Computed values

At the PET-OMat-S (machine-learned potential) level, AlIn₃P₄ (Pm-3m, no. 221) shows a volume of the unit cell (8 atoms) of 159.4 Å³ and a volume per atom of 19.92 Å³.
According to revTPSS, orthorhombic sodium chromate has a cell volume of 394.8 Å³ and a number of atoms in the cell of 28.